Pt3Pd12Co in P4/mmm, #123 / r2SCAN meta-GGA / absolute value of the spin moment μS at the Co site (SOC included) 2.35 Bohr magnetons / absolute value of the spin moment μS at the Pt site (SOC included) 0.26 Bohr magnetons / total spin moment (SOC included) 6.22 μB per formula unit
NpInBa2S6 in P2_1/c, #14 / r2SCAN+rVV10 / absolute value of the spin moment μS at the Np site (SOC included) 2.13 Bohr magnetons / total spin moment (SOC included) 1.89 μB per formula unit